Calculated properties

* LiNiTe2 (R-3m): HSE06 theoretical band gap 0.00 eV
* CsLaMgTe3 (Cmcm): r2SCAN+rVV10 energy above hull 8 meV/atom, cohesive energy 3.91 eV/atom, density 4.73 g/cm³, formation energy with spin-orbit coupling -1.514 eV/atom
* CaHfZn17 (R3m): r2SCAN nearest neighbours (Zn–Zn) 2.49 Å, nearest neighbours (Hf–Zn) 2.93 Å, nearest neighbours (Ca–Zn) 3.10 Å
* NdFe4Al8 (I4/mmm), (100) face, Al-terminated, with Al and 4 Fe beneath: r2SCAN work function 4.35 eV
* SeO2 (C2/c): optPBE-vdW (remark: without LO-TO splitting) top optical phonon 698 cm-1
* CsK2I3 (P-3m1): HSE06 theoretical band gap 4.80 eV
* La2CoPtO6 (R-3): r2SCAN+U Neel temperature 20 K, mean field temperature 26 K, Curie Weiss temperature -23 K, magnon bandwidth 5.1 meV, fastest magnon speed 3.1 km/s
* CaTe2 (I4/mcm): r2SCAN with spin–orbit coupling (remark: The undoped crystal's own electrons and holes change the coefficient by 10 μV/K or more up to 10¹⁸ per cm³ at 300 K, up to 10¹⁹ at 600 K and up to 10²⁰ at 900 K, and the second set's often at heavier doping and lower temperature too. Those values, of which some even have their sign reversed, hang on the gap, and on giving electrons and holes the same relaxation time. r2SCAN usually makes a gap too narrow. HSE06 gives these bands a gap of 0.58 eV) undoped Seebeck coefficient (a, 300 K) -34 μV/K, undoped Seebeck coefficient (a, 600 K) -68 μV/K, undoped Seebeck coefficient (a, 900 K) -67 μV/K, undoped Seebeck coefficient (c, 300 K) 177 μV/K, undoped Seebeck coefficient (c, 600 K) 109 μV/K, undoped Seebeck coefficient (c, 900 K) 83 μV/K
* V2IrPd (P4/mmm): r2SCAN with spin–orbit coupling orbital moments (spins along c, V) 0.003 μB, orbital moments (spins along a, V) -0.003 μB
* Sc4Se3S (R-3m): r2SCAN+rVV10 density 4.77 g/cm³, energy above competing phases 42 meV/atom, cohesive energy 5.41 eV/atom, states at Fermi level 0.54 per eV per atom
* CrNiSb2 (P-3m1): r2SCAN absorption of a small sphere in water (400 to 700 nm) 17 μm²/μm³, absorption of a small sphere in water (700 to 1350 nm) 5.6 μm²/μm³
* Ta7Pd6 (R-3m): EAM (force field) volume 17.4 Å³/atom
* MgFeAs2O7 (P2_1/c): r2SCAN+U electron density of states mass 0.43 m_e, effective density of conduction states at 300 K 7.1e+18 per cm³, distance to the next conduction band of its spin 1.23 eV, hole density of states mass 22 m_e, effective density of valence states at 300 K 2.6e+21 per cm³, distance to the next valence band of its spin 0.00 eV
* MgPd4Al3 (I4/mmm): r2SCAN net moment 0.00 μB/atom
* CaCu6O8 (Fm-3m): r2SCAN (remark: the magnetic order is undecided) largest atomic moment 0.46 μB, magnetisation 0.12 T, size of the spin polarisation at Fermi level 42 %, lead of parallel spins over the best other order -10 meV per magnetic atom
* La2IrGa7 (P-4m2): r2SCAN mean Bader basin volume (La) 22.6 Å³, mean Bader basin volume (Ir) 24.6 Å³, mean Bader basin volume (Ga) 18.2 Å³
* C16H13Br2ClN2O3 (P2_1): r2SCAN r2SCAN gap without the coupling 3.56 eV
* MgCdGe2As4 (I-4), temperature: 300 K: r2SCAN+rVV10 lattice thermal conductivity within one 100 nm grain (a) 3.9 W/(m K), lattice thermal conductivity within one 100 nm grain (b) 3.9 W/(m K), lattice thermal conductivity within one 100 nm grain (c) 3.2 W/(m K)
* Ga3AlAs3Sb (R3m), biaxial ε∥ = +2.4%, (0001) plane: B3PW91 theoretical smallest direct gap 0.851 eV
* melt-quenched amorphous SbTe3: r2SCAN+rVV10 (remark: a learned potential made the glass) density 5.909 g/cm³, Young's modulus 20.890 GPa, mean coordination 2.567, mean bond length 2.900 Å, formation energy 0.041 eV/atom
* Au3ScO6 (P-1), oxygen vacancy (VO), 2i site at (0.32, 0.65, 0.67): r2SCAN with HSE06 band edges unpaired electrons (charge 0) 0.00, unpaired electrons (charge -1) 1
* BeTe (Fm-3m): WC (remark: doubtful: it includes the strain energy of another functional's geometry) energy relative to the zinc blende structure 395.6 meV/atom
* ordered Hf0.5Zr0.5Au2 (P4/mmm): r2SCAN electrons per atom (filled shells, Hf 5d) 3.2, band centre from the Fermi level (filled shells, Hf 5d) -3.54 eV, electrons per atom (filled shells, Zr 4d) 3.1, band centre from the Fermi level (filled shells, Zr 4d) -3.06 eV, electrons per atom (filled shells, Au 5d) 9.5, band centre from the Fermi level (filled shells, Au 5d) -5.66 eV
* tetragonal beta-bismuth oxide, bismuth-site erbium (ErBi), under the most favorable growth conditions for the defect: r2SCAN with HSE06 band edges (remark: further charges may be stable) formation energy with Fermi level at valence band top (charge 0) 0.84 eV
* MgSnP2O7 (P-1): HSE06 theoretical least direct gap 4.53 eV, theoretical band gap with spin-orbit coupling 4.44 eV, theoretical least direct gap with spin-orbit coupling 4.50 eV
* Be2B2O5 (P2_1): r2SCANh theoretical least direct gap 10.29 eV, density 3.14 g/cm³, energy above competing phases 34 meV/atom
* nickel phosphorus trisulfide (NiPS3) (C2/m), temperature: 300 K: r2SCAN+rVV10 lattice thermal conductivity (a) 14 W/(m K), lattice thermal conductivity (b) 12 W/(m K), lattice thermal conductivity (c) 3.2 W/(m K)
* ZrCo3B (Pm-3m): r2SCAN (remark: metallic, and in good metals electrons carry most of the heat) bulk over shear modulus 1.97, longitudinal sound speed 6.34 km/s, transverse sound speed 3.49 km/s, mean sound speed 3.89 km/s, Debye temperature 512 K, minimum lattice thermal conductivity 1.5 W/(m K)
* Co8Zn (I4/mmm), (100) face, terminated by a half-occupied layer of Co2Zn, with 3 Co beneath: r2SCAN moment within spheres of topmost atoms (Co) 2.00 μB
* Ca5Mg3 (Cmmm): r2SCAN elastic constant (C11) 26.9 GPa, elastic constant (C12) 20.7 GPa, elastic constant (C13) 19.6 GPa, elastic constant (C22) 41.2 GPa, elastic constant (C23) 5.1 GPa, elastic constant (C33) 47.9 GPa
* La2Pd2Ag (P4/mbm): r2SCAN permittivity at 633 nm (ε1) -3.5, permittivity at 633 nm (ε2) 14
* LiZrPdGa (P-43m): PBEsol energy of formation -0.53 eV/atom